We ran DFT-r2SCAN on Au5In2 (C2/m) and found that its colour parameter L* is 91, its a* is -1, its b* is 3 and its CIELAB chroma C* is 3. We ran r2SCAN+rVV10 on Cu3TaTe3Se (R3m) (T = 600 K) and found that its frequency at 50% cumulative lattice thermal conductivity for 100 nm grains is 38 cm⁻¹ and its frequency at 90% cumulative lattice thermal conductivity for 100 nm grains is 67 cm⁻¹.